formula	symmetry	case	functional	result
BaTe3O7	P21/c	at 300 K	r²SCAN	lattice thermal conductivity (a) 1.1 W/(m K); lattice thermal conductivity (b) 0.96 W/(m K); lattice thermal conductivity (c) 1.2 W/(m K)
BaCuP	P-6m2	at 600 K	r²SCAN	lattice thermal conductivity 2.0 W/(m K); isotopically pure lattice thermal conductivity 2.1 W/(m K); lattice thermal conductivity in 100 nm grains 1.6 W/(m K); lattice thermal diffusivity 1.2 mm²/s; isochoric heat capacity 1.76 MJ/(m³ K); heat capacity weighted anharmonic linewidth percent of frequency 5.9
BaS4Sc2	Pnma, #62	at 300 K	r²SCAN	lattice thermal conductivity 3.4 W/(m K); isotopically pure lattice thermal conductivity 3.4 W/(m K); lattice thermal conductivity in 100 nm grains 2.4 W/(m K); lattice thermal diffusivity 2.0 mm²/s; isochoric heat capacity 1.66 MJ/(m³ K); heat capacity weighted anharmonic linewidth percent of frequency 1.5
2H-LaBr2	P63/mmc	at 600 K	r2SCAN+rVV10	lattice thermal conductivity (a) 2.9 W/(m K); lattice thermal conductivity (b) 2.9 W/(m K); lattice thermal conductivity (c) 0.44 W/(m K)